Computed values

cadmium lead selenide (CdPb4Se5) (space group I4/mmm, tetragonal) by HSE12s => volume of the conventional unit cell (Z = 2) 566.1 Å³, volume per atom 28.30 Å³
hexagonal Gd2O3 by MACE-MPA-0 (machine-learned potential) => volume of the conventional unit cell 72.16 Å³, number of atoms in the cell 5, volume per atom 14.43 Å³
Sr2TiHfO6 (space group P4/mmm) by MACE-MPA-0 (machine-learned potential) => volume of the conventional unit cell 132.8 Å³, number of formula units Z 1
cesium potassium rhodium hydride (Cs2KRhH6) (space group Fm-3m, cubic) by MACE-MPA-0 (machine-learned potential) => volume of the conventional unit cell 688.3 Å³, number of atoms in the cell 40, volume per atom 17.21 Å³